Simulation summary

Compound, Space group, Method, Computed electronic band gap [eV]
Ga4N3P, Cm, LDA, 0.0
UOBr3, P4_2/mnm, r²SCAN+rVV10, 1.3